DFT results

crystal	symmetry	theory	result
Sc$_{2}$PbSb	R-3m	r2SCAN	unit cell volume (hexagonal axes) 311.8 Å³; number of formula units Z 3
orthorhombic CrB	-	vdW-DF-C09	unit cell volume 65.63 Å³; number of formula units Z 4
Ba(OH)Cl	P6$_{3}$mc	r2SCAN	unit cell volume 176.4 Å³; number of atoms in the cell 8
MgCoGe	P4/nmm	r2SCAN	unit cell volume 90.72 Å³; number of formula units Z 2